DFT results

compound	space group	case	functional	remark	result
Ge1 Se2 Sn1	No. 31	-	r2SCAN+rVV10	-	energy above hull (E_hull) 23 meV atom⁻¹; cohesive energy of the solid 3.57 eV atom⁻¹; crystal density 5.72 g/cm³; formation enthalpy with spin-orbit coupling -0.332 eV atom⁻¹
Li2 Mg1 O2	No. 164	-	r²SCAN	-	net magnetization 0.0 μ_B/atom
zinc blende AlN	-	Al vacancy hopping, ion charge: 3, path: the easiest	r2SCAN on a learned potential's paths	-	migration barrier E_m 2.31 eV
BiSbS3	Pnma	no spin	r2SCAN+rVV10	-	cell volume per atom 25 Å³ per atom
MgOs2O6	P321	(02-21) surface	r²SCAN	-	surface energy σ 1.7 J/m2
TaCuAu2	P4/mmm	-	r²SCAN	-	cell volume per atom 16 Å³ per atom
BeInF3	Pnma	-	r2SCAN shifted to the HSE06 gap	-	n(0) 1.86; high-frequency dielectric constant 3.47; refractive index at 589 nm 1.97; birefringence in the long-wavelength limit 0.256; birefringence at 589 nm 0.381; Abbe coefficient 9.6
Bi2 Se6 Tl2 U1	No. 12	-	HSE	-	computed E_g (direct) 1.97 eV
Ir2 Mo1 Rh1	No. 40	-	r²SCAN	-	partial DOS of Mo 4d states at E_F per eV and Mo atom 0.69; partial DOS of Rh 4d states at E_F per eV and Rh atom 0.64; partial DOS of Ir 5d states at E_F per eV and Ir atom 0.51
Cd3 Hg2 S1 Te4	No. 160	(11-20) slab, film 4.5 angstroms in thickness	DFT-LDA	-	computed bandgap 1.8 eV
Br1 Mn1 Sb1 Se2	No. 62	-	r2SCAN+rVV10	-	computed E_g (direct) 1.70 eV; computed band gap with SOC 1.40 eV
Bi2 Mg6 Rh1	No. 189	-	r²SCAN	-	G-modulus 13.9 GPa; Young's modulus E 38.1 GPa; ν 0.37; crystal density 5.39 g/cm³; bulk modulus of elasticity 48.5 GPa; elastic anisotropy (universal index) 0.09
Ga2 Hg1 Ni3	No. 123	-	GGA-PBEsol	-	formation energy from the elements -0.3 eV atom⁻¹
B1 Co2 Sc1 Si1	No. 107	(1 0 0) slab, film 5.4 angstroms in thickness	r²SCAN	-	work function Φ 4.4 eV
amorphous Ga12Si11Se77	-	-	r2SCAN+D3	a learned potential made the glass	formation energy per atom -0.264 eV atom⁻¹
F2 H1 Li1	No. 166	(10-10) slab, film 5.2 angstroms in thickness	HSE	-	surface electron affinity χ 1.8 eV